[HSE06 hybrid DFT] SnIrS(001) (P2₁/c), terminated by S over Sn, from the bulk band edges: surface electron affinity = 4.08 eV
[r2SCAN+rVV10] C5H3ClCuNS (P21/c), (001) surface, ending in H over H, C (out of CH), C (out of CN), Cl (out of CSCl), C, C, CS (out of CSCl), N (out of CN), H (out of CH), Cu and H, from the bulk band edges: surface electron affinity = 3.02 eV
[r2SCAN+rVV10] ordered ZnTe₀.₅Se₀.₅(110) (I4̄2d), terminated by Zn over TeSe, from the bulk band edges: surface electron affinity = 3.84 eV
[HSE06 hybrid DFT] trigonal Se (P3121), (11-20) surface, ending in 2 Se over Se, from the bulk band edges: surface electron affinity = 3.82 eV [experimental value: Se (P3121): surface electron affinity 4.23 eV (298 K)]
[HSE06 hybrid DFT] kotoite-type Cd₃(BO₃)₂(010), terminated by O over B, 2 O and 3 Cd, from the bulk band edges: surface electron affinity = 5.56 eV
[r2SCAN+rVV10] Si₄CGe₃(112̄0) (P3m1), film thickness 3.7 Å: surface electron affinity = 4.42 eV
[r2SCAN+rVV10] BaLa₂S₄(102) (Pnma), terminated by BaS over Ba, from the bulk band edges: surface electron affinity = 2.65 eV
[r2SCAN meta-GGA] MgGe2O5 (P-1), (001) surface, ending in half a plane of GeO2 over O, from the bulk band edges: surface electron affinity = 4.07 eV